DFT results

Cs2BaAs2O6 in C2/m was studied in DFT-r2SCAN, where its formation energy from the elements equals -2.0 eV atom⁻¹.
Within r2SCAN+rVV10, C<sub>4</sub>H<sub>10</sub>N<sub>2</sub>O<sub>10</sub>Zn in C2/c is found to have a formation energy from the elements of -0.6 eV atom⁻¹.
Bi<sub>6</sub>O<sub>8</sub>Te in R-3 was studied in PBEsol+D3(BJ) (remark: doubtful: it includes the strain energy of another functional's geometry), where its formation energy from the elements equals -1.1 eV atom⁻¹.
LaAg<sub>2</sub>AlIn in I4mm (superlattice, 3/3 stacking) was studied in TM, where its formation energy from the elements equals -0.3 eV atom⁻¹.
Na<sub>2</sub>YGaCl<sub>6</sub> in R3 was studied in r2SCAN+rVV10, where its formation energy from the elements equals -2.1 eV atom⁻¹.
In<sub>3</sub>GaBi<sub>4</sub> in I-42m was studied in SCAN (remark: doubtful: it includes the strain energy of another functional's geometry), where its formation energy from the elements equals -0.1 eV atom⁻¹.
Experimentally, BaO (Fm-3m) has a formation enthalpy of -553.5 kJ/mol, or -2.868 eV/atom. Within rev-vdW-DF2, rock-salt BaO is found to have a formation energy from the elements of -2.7 eV atom⁻¹.
TaIr in Pnma was studied in vdW-DF3-opt2 (remark: doubtful: it includes the strain energy of another functional's geometry), where its formation energy from the elements equals -0.6 eV atom⁻¹.
ZrPtNiZn in I-4m2 was studied in PET-OMat-S (machine-learned potential), where its formation energy from the elements equals -0.6 eV atom⁻¹.
Within rVV10, Ti3ZrC4 in P-6m2 is found to have a formation energy from the elements of -0.7 eV atom⁻¹.
AmNaGeO4 in Pnma, no. 62 was studied in DFT-r2SCAN, where its formation energy from the elements equals -2.4 eV atom⁻¹.
Within DFT-r2SCAN, Ho5Mg24 in I-43m is found to have a formation energy from the elements of -0.1 eV atom⁻¹.
Within WC, K<sub>2</sub>Ta<sub>2</sub>SeS<sub>3</sub> in P3m1 is found to have a formation energy from the elements of -1.2 eV atom⁻¹.
Be<sub>4</sub>GeSiSe<sub>4</sub> in R3m was studied in DFT-r2SCAN, where its formation energy from the elements equals -0.7 eV atom⁻¹.
TaNb<sub>2</sub>W in P2/m was studied in DFT-r2SCAN, where its formation energy from the elements equals 0.0 eV atom⁻¹.
TlCuPdCl6 in C2 was studied in r2SCAN+rVV10, where its formation energy from the elements equals -0.8 eV atom⁻¹.
KBa<sub>3</sub>IrO<sub>6</sub> in R-3c was studied in DFT-r2SCAN, where its formation energy from the elements equals -2.2 eV atom⁻¹.
Within DFT-r2SCAN, Ba<sub>3</sub>SbN in P6<sub>3</sub>/mmc is found to have a formation energy from the elements of -1.1 eV atom⁻¹.
Within HSE06+D3(BJ), ZnSbI in Cmcm is found to have a formation energy from the elements of -0.5 eV atom⁻¹.
Within r2SCAN+rVV10, C<sub>9</sub>H<sub>10</sub>ClNO<sub>2</sub> in P-1 is found to have a formation energy from the elements of -0.3 eV atom⁻¹.
TaNiSe<sub>3</sub> in Ama2 was studied in r2SCAN+rVV10, where its formation energy from the elements equals -0.6 eV atom⁻¹.
Within SOGGA11, Ru<sub>4</sub>Nb<sub>3</sub>C<sub>6</sub> in R-3m is found to have a formation energy from the elements of -0.3 eV atom⁻¹.
Within PET-OMat-S+D3(BJ) (machine-learned potential), Cd6Zn2Se5Te3 in P3m1 is found to have a formation energy from the elements of -0.5 eV atom⁻¹.
Within DFT-r2SCAN, Ag<sub>2</sub>GeF<sub>7</sub> in C2/c is found to have a formation energy from the elements of -1.9 eV atom⁻¹.
Na4Pu3AsS8 in R-3m was studied in DFT-r2SCAN, where its formation energy from the elements equals -1.6 eV atom⁻¹.
Within DFT-HSE06, WCo<sub>2</sub>Ni in P4/mmm (remark: doubtful: it includes the strain energy of another functional's geometry) is found to have a formation energy from the elements of 0.5 eV atom⁻¹.
Within DFT-r2SCAN, Zr<sub>3</sub>MoN<sub>6</sub> in Ibca is found to have a formation energy from the elements of -1.3 eV atom⁻¹.
Within r2SCAN+rVV10, Fr<sub>2</sub>AmBr<sub>4</sub> in I4/mmm is found to have a formation energy from the elements of -2.0 eV atom⁻¹.
K<sub>8</sub>Hf<sub>4</sub>(O<sub>2</sub>)F<sub>22</sub> in P-1 was studied in r2SCAN+rVV10, where its formation energy from the elements equals -3.6 eV atom⁻¹.
Within r2SCAN+rVV10, La6SbTe5 in C2/m is found to have a formation energy from the elements of -1.8 eV atom⁻¹.
SrCuGe in P-6m2 was studied in DFT-r2SCAN, where its formation energy from the elements equals -0.5 eV atom⁻¹.
Within r2SCAN+U, NaMnAm<sub>3</sub>Ti<sub>3</sub>O<sub>12</sub> in P1 is found to have a formation energy from the elements of -3.1 eV atom⁻¹.